DFT results

Compound; Space group; Functional; Result
beta-Sn3N4; P63/m; PBE; cell volume V (Z = 2) 240.3 Å³
rhombohedral Ba3Sb2O8; R-3m, no. 166; r2SCAN; "cell volume (hexagonal axes) 684.5 Å³; number of atoms in the cell 39"
AlInGa2N2As2; Pm; r2SCAN; "cell volume 138.3 Å³; number of atoms in the cell 8"
KLiGd2Mo4O16; C2/c; r2SCAN; "volume of the conventional unit cell 1289 Å³; number of formula units Z 4; volume per atom 13.43 Å³"
rhombohedral ScMn2Co9 intermetallic; R-3m, no. 166; r2SCAN; "cell volume V (hexagonal axes, Z = 3) 451.8 Å³; volume per atom 12.55 Å³"
orthorhombic rubidium tin lead arsenide Rb4SnPbAs4; I222, no. 23; optB88-vdW; unit cell volume (Z = 2) 763.3 Å³
orthorhombic ordered HfSn0.5Si0.25Ge0.25O4; Pmmm, no. 47; SevenNet-0+D3(BJ) (machine-learned potential); "volume of the conventional unit cell (24 atoms) 276.2 Å³; volume per atom 11.51 Å³"
orthorhombic LiBiTeO6; Imma, no. 74; PBEsol; unit cell volume (Z = 4) 558.1 Å³